Formula	Symmetry	Method	Real relative permittivity (n² − k²) at 633 nm	Dielectric loss factor ε″ at 633 nm wavelength
SrCoIrB2	No. 119	r²SCAN	3.6	14